Computed values

1. Nb2CGa MAX phase: DFT (PBEsol) volume per atom 14.2 Å³/atom
2. Mo2VCrO6 (R3, #146): r²SCAN+U volume per atom 11.0 Å³/atom